CaZn2 [Fd-3m] by DFT-r2SCAN -> ΔE_hull 41 meV atom⁻¹, energy of cohesion 1.95 eV/atom, DOS at E_F 0.51 per eV per atom, Sommerfeld parameter γ from the bare DOS at E_F 3.60 mJ/(mol K²), D_calc 4.82 g/cc
trigonal RbNpAu2Sb2 [P-3m1] by r2SCAN+rVV10 -> ΔE_hull 0.0 meV atom⁻¹, energy of cohesion 3.81 eV/atom, DOS at E_F 0.12 per eV per atom, Sommerfeld parameter γ from the bare DOS at E_F 1.74 mJ/(mol K²), D_calc 9.09 g/cc, formation energy per atom including spin-orbit coupling -0.628 eV/atom